Computed values

Task: estimate the DFT (r2SCAN) result for a (118)-oriented Ti₅Al₁₁ surface (I4̄m2).
Answer: molecular N₂ adsorption energy (DFT, r2SCAN) -1.43 eV